* Co₄Ge₅ (space group P2₁/m): r2SCAN E_hull 81 meV per atom, cohesive energy per atom 4.27 eV per atom, density of states at the Fermi energy 0.22 per eV per atom, bare Sommerfeld coefficient 4.68 mJ/(mol K²), density 8.26 g/cm3
* TiV5Pt2 (space group P-4m2): r2SCAN E_hull 16 meV per atom, cohesive energy per atom 5.45 eV per atom, density of states at the Fermi energy 0.87 per eV per atom, bare Sommerfeld coefficient 16.40 mJ/(mol K²), density 10.25 g/cm3, E_form (SOC) -0.538 eV per atom
* Rh₆CaGeAs₃ (space group P6̄m2): r2SCAN E_hull 0.0 meV per atom, cohesive energy per atom 5.03 eV per atom, density of states at the Fermi energy 0.44 per eV per atom, bare Sommerfeld coefficient 11.6 mJ/(mol K²), density 9.32 g/cm3
* IrCaAs (space group Cmcm): r2SCAN E_hull 35 meV per atom, cohesive energy per atom 4.88 eV per atom, density of states at the Fermi energy 0.29 per eV per atom, bare Sommerfeld coefficient 2.01 mJ/(mol K²), density 8.96 g/cm3, E_form (SOC) -0.837 eV per atom
* BaAgSn2 (space group Cmcm): r2SCAN E_hull 3 meV per atom, cohesive energy per atom 3.39 eV per atom, density of states at the Fermi energy 0.35 per eV per atom, bare Sommerfeld coefficient 3.28 mJ/(mol K²), density 6.71 g/cm3, E_form (SOC) -0.530 eV per atom
* Au₂AgCuZr₂Mg₂ (space group P4̄m2): r2SCAN E_hull 6 meV per atom, cohesive energy per atom 3.96 eV per atom, density of states at the Fermi energy 0.41 per eV per atom, bare Sommerfeld coefficient 7.76 mJ/(mol K²), density 9.13 g/cm3, E_form (SOC) -0.433 eV per atom
* MgLa₂Si₃ (space group Fmmm): r2SCAN E_hull 69 meV per atom, cohesive energy per atom 4.55 eV per atom, density of states at the Fermi energy 0.29 per eV per atom, bare Sommerfeld coefficient 4.14 mJ/(mol K²), density 4.59 g/cm3
* Rh₉NiFe₂ (space group P4/mmm): r2SCAN E_hull 30 meV per atom, cohesive energy per atom 5.30 eV per atom, density of states at the Fermi energy 0.96 per eV per atom, bare Sommerfeld coefficient 27.1 mJ/(mol K²), density 11.36 g/cm3
* CrNa₂Sb₂S₆ (space group C2/m): r2SCAN E_hull 58 meV per atom, cohesive energy per atom 3.36 eV per atom, density of states at the Fermi energy 0.30 per eV per atom, bare Sommerfeld coefficient 7.8 mJ/(mol K²), density 3.59 g/cm3, E_form (SOC) -0.764 eV per atom
* MgMnVP₂O₈F₂ (space group P1̄): r2SCAN E_hull 44 meV per atom, cohesive energy per atom 5.39 eV per atom, density of states at the Fermi energy 0.19 per eV per atom, bare Sommerfeld coefficient 6.8 mJ/(mol K²), density 3.39 g/cm3
* CuIrZr (space group Cmcm): r2SCAN E_hull 0.0 meV per atom, cohesive energy per atom 6.22 eV per atom, density of states at the Fermi energy 0.59 per eV per atom, bare Sommerfeld coefficient 4.14 mJ/(mol K²), density 11.75 g/cm3, E_form (SOC) -0.644 eV per atom
* PtBaP₂ (space group Cm): r2SCAN E_hull 92 meV per atom, cohesive energy per atom 4.63 eV per atom, density of states at the Fermi energy 0.03 per eV per atom, bare Sommerfeld coefficient 0.28 mJ/(mol K²), density 6.81 g/cm3, E_form (SOC) -0.996 eV per atom
* InPdMgSc (space group F4̄3m): r2SCAN E_hull 89 meV per atom, cohesive energy per atom 3.63 eV per atom, density of states at the Fermi energy 0.30 per eV per atom, bare Sommerfeld coefficient 2.84 mJ/(mol K²), density 6.51 g/cm3
* Al₅GaPd₆ (space group Immm): r2SCAN E_hull 45 meV per atom, cohesive energy per atom 4.62 eV per atom, density of states at the Fermi energy 0.30 per eV per atom, bare Sommerfeld coefficient 8.5 mJ/(mol K²), density 8.19 g/cm3
* Zr2TiZnC (space group P4/mmm): r2SCAN E_hull 73 meV per atom, cohesive energy per atom 5.55 eV per atom, density of states at the Fermi energy 0.33 per eV per atom, bare Sommerfeld coefficient 3.90 mJ/(mol K²), density 6.01 g/cm3
* ScTi4Fe5 (space group P4/mmm): r2SCAN E_hull 59 meV per atom, cohesive energy per atom 4.76 eV per atom, density of states at the Fermi energy 0.21 per eV per atom, bare Sommerfeld coefficient 4.9 mJ/(mol K²), density 6.55 g/cm3
* Ru₂ErSi₂ (space group I4/mmm): r2SCAN E_hull 0.0 meV per atom, density of states at the Fermi energy 0.42 per eV per atom, bare Sommerfeld coefficient 4.95 mJ/(mol K²), density 8.68 g/cm3
* ScRuP (space group Pnma): r2SCAN E_hull 57 meV per atom, cohesive energy per atom 5.80 eV per atom, density of states at the Fermi energy 0.33 per eV per atom, bare Sommerfeld coefficient 2.37 mJ/(mol K²), density 6.51 g/cm3
* GaCuMn (space group P6̄2m): r2SCAN E_hull 32 meV per atom, cohesive energy per atom 3.48 eV per atom, density of states at the Fermi energy 0.37 per eV per atom, bare Sommerfeld coefficient 2.61 mJ/(mol K²), density 7.57 g/cm3
* ZnRhCoFe (space group F4̄3m): r2SCAN E_hull 104 meV per atom, cohesive energy per atom 4.30 eV per atom, density of states at the Fermi energy 0.50 per eV per atom, bare Sommerfeld coefficient 4.72 mJ/(mol K²), density 9.45 g/cm3
* In₆HfY (space group P4/mmm): r2SCAN E_hull 39 meV per atom, cohesive energy per atom 3.44 eV per atom, density of states at the Fermi energy 0.31 per eV per atom, bare Sommerfeld coefficient 5.92 mJ/(mol K²), density 8.51 g/cm3, E_form (SOC) -0.339 eV per atom
* PtYSi₃ (space group I4mm): r2SCAN E_hull 75 meV per atom, cohesive energy per atom 5.52 eV per atom, density of states at the Fermi energy 0.29 per eV per atom, bare Sommerfeld coefficient 3.45 mJ/(mol K²), density 7.08 g/cm3, E_form (SOC) -0.761 eV per atom
* ZnAg₂ (space group C2/m): r2SCAN E_hull 16 meV per atom, cohesive energy per atom 2.43 eV per atom, density of states at the Fermi energy 0.27 per eV per atom, bare Sommerfeld coefficient 1.89 mJ/(mol K²), density 9.64 g/cm3
* PtNi₃Co₄ (space group Pmma): r2SCAN E_hull 27 meV per atom, cohesive energy per atom 4.86 eV per atom, density of states at the Fermi energy 0.63 per eV per atom, bare Sommerfeld coefficient 11.76 mJ/(mol K²), density 11.08 g/cm3, E_form (SOC) -0.042 eV per atom
* CoY₅Te₂ (space group Pnma): r2SCAN+rVV10 E_hull 23 meV per atom, cohesive energy per atom 4.79 eV per atom, density of states at the Fermi energy 0.62 per eV per atom, bare Sommerfeld coefficient 11.68 mJ/(mol K²), density 5.97 g/cm3, E_form (SOC) -0.822 eV per atom
* SrPdCuAs2 (space group I-4m2): r2SCAN E_hull 12 meV per atom, cohesive energy per atom 3.83 eV per atom, density of states at the Fermi energy 0.26 per eV per atom, bare Sommerfeld coefficient 3.10 mJ/(mol K²), density 7.00 g/cm3
* Pt₆RhLa₂B (space group R3̄m): r2SCAN E_hull 92 meV per atom, cohesive energy per atom 6.19 eV per atom, density of states at the Fermi energy 0.60 per eV per atom, bare Sommerfeld coefficient 14.2 mJ/(mol K²), density 13.99 g/cm3, E_form (SOC) -0.801 eV per atom
* GaCr₄GeC₂ (space group P6̄m2): r2SCAN E_hull 3 meV per atom, cohesive energy per atom 4.56 eV per atom, density of states at the Fermi energy 0.53 per eV per atom, bare Sommerfeld coefficient 10.00 mJ/(mol K²), density 6.54 g/cm3
* ordered Zr₀.₅Ti₀.₅Sb (space group P2₁): r2SCAN E_hull 49 meV per atom, cohesive energy per atom 4.51 eV per atom, density of states at the Fermi energy 0.49 per eV per atom, bare Sommerfeld coefficient 2.32 mJ/(mol K²), density 7.45 g/cm3, E_form (SOC) -0.642 eV per atom
* ZrMgSc₄ (space group C2/m): r2SCAN E_hull 79 meV per atom, cohesive energy per atom 3.86 eV per atom, density of states at the Fermi energy 1.04 per eV per atom, bare Sommerfeld coefficient 14.70 mJ/(mol K²), density 3.37 g/cm3
* MgAg3Al2 (space group P63/mmc): r2SCAN E_hull 62 meV per atom, cohesive energy per atom 2.97 eV per atom, density of states at the Fermi energy 0.27 per eV per atom, bare Sommerfeld coefficient 3.90 mJ/(mol K²), density 6.48 g/cm3
* Au₆PdMg₂ (space group C2/m): r2SCAN E_hull 29 meV per atom, cohesive energy per atom 3.51 eV per atom, density of states at the Fermi energy 0.29 per eV per atom, bare Sommerfeld coefficient 6.21 mJ/(mol K²), density 14.49 g/cm3, E_form (SOC) -0.399 eV per atom